Crystal & Symmetry & System & Theory & CBM depth below vacuum [eV] \\
\hline
orthorhombic SrY$_{2}$O$_{4}$ (strontium yttrium oxide) & Cmcm & (001) facet, terminated by O over Y, from the bulk band edges & HSE06 & 1.45 \\
SrZnCr(PO4)2 & P-1 & (01-1) surface, ending in 2 O over O and Cr, from the bulk band edges & r2SCAN+U & 2.60 \\